Computed values

We ran r2SCAN with spin–orbit coupling on the lithium lead thorium telluride Li2PbThTe4 (P2/m) and found that its valence spin splitting is 0.00 meV, its valence spin splitting coefficient α is 0.00 eV Å, its conduction spin splitting is 0.00 meV and its conduction spin splitting coefficient α is 0.00 eV Å.
When the bismuth vanadium oxide BiVO3 (R3c) (lattice fixed to that of BiNiO3) is calculated with r2SCAN, the mean distance to the nearest neighbour is 2.026 Å and the mean distance from the V site to its 6 nearest neighbours is 1.963 Å.
When the lithium thallium dysprosium chloride LiTlDyCl5 (C2/c) is calculated with r2SCAN+rVV10, the hole mass (at 18° from the normal to the bc plane) is 0.63 m_e, the hole mass (along b) is 2.4 m_e and the hole mass (at 18° from c) is 8.7 m_e.
When Fm-3m HoS(100) on F-43m GaAs(110) is calculated with r2SCAN+rVV10 with HSE06 band edges (remark: this method failed a lab check: a barrier's change between two metals on one substrate; 4f levels left out), the electron barrier is 1.01 eV and the hole barrier is 0.298 eV.
When the mercury vanadium telluride HgVTe2 (P63/mmc) (double counting: fixed, bands: r2scan, kelvin: 600) is calculated with r2SCAN+DMFT at 600 K with a fixed double counting, paramagnetic, the paramagnet's gap by DMFT is 0.0 eV, the paramagnet's largest lasting local moment along one axis by DMFT is 0.76 μB and the largest instantaneous local moment along one axis by DMFT is 1.96 μB.
We ran PBEsol on intermetallic Fe4RhPt (P2/m) and found that its net moment is 2.1 μB/atom.
When the nickel silicide Ni7Si (Fm-3m) is calculated with r2SCAN, the log moment slope with log volume is 1.24 and the hydrostatic bulk modulus is 223 GPa.
When Ag2HgSiSe2S2 (C2) is calculated with r2SCAN, the volume is 24 Å³/atom.
We ran r2SCAN+rVV10 and r2SCAN on Ba3Hf2S7 (I4/mmm) and found that its electron Frohlich coupling is 1.51, its electron polaron binding is 52 meV, its electron polaron mass is 0.45 m_e, its hole Frohlich coupling is 2.45, its hole polaron binding is 85 meV and its hole polaron mass is 1.5 m_e.
We ran HSE06 with spin–orbit coupling on mobile electrons in potassium copper zirconium sulfide KCuZrS3 (Cmcm) and found that its Seebeck coefficient at 600 K (doping 1e+18 per cm³) is -689 μV/K, its Seebeck coefficient at 600 K (doping 1e+19 per cm³) is -491 μV/K, its Seebeck coefficient at 600 K (doping 1e+20 per cm³) is -294 μV/K and its Seebeck coefficient at 600 K (doping 1e+21 per cm³) is -104 μV/K.
We ran PBEsol on a (001) slab of scandium gallium oxide ScGaO3 (C2/c) (film thickness 10.6 Å) and found that its surface electron affinity is 3.3 eV.
We ran r2SCAN on intermetallic Sc2HfZn5 (I4/mmm) and found that its energy of formation is -0.3 eV/atom.
When ordered InP0.2As0.6Sb0.2 (R3m) is calculated with PET-OMat-S (machine-learned potential), the shear modulus (Hill average) is 23.50 GPa, the Young's modulus (Hill average) is 60.25 GPa, the elastic constant C11 is 80.82 GPa, the elastic constant C12 is 29.83 GPa, the elastic constant C13 is 25.87 GPa and the elastic constant C33 is 89.88 GPa.
We ran PBEsol on CdHgO2 (R-3m) and found that its energy of formation is -0.7 eV/atom.
We ran HSE06 with spin–orbit coupling on the junction between In0.5625Al0.4375As0.6875P0.3125 and Ga0.0625In0.9375P, pseudomorphic on InP(001) and found that its electron barrier from the first layer into the second is -0.265 eV, its hole barrier from the first layer into the second is 0.121 eV, its calculated first layer's gap is 1.509 eV and its calculated second layer's gap is 1.365 eV.
When AgAlSiTe4 (I-4) is calculated with r2SCAN+rVV10, the hole mass (in the ab plane) is 0.65 m_e and the hole mass (along c) is 0.69 m_e.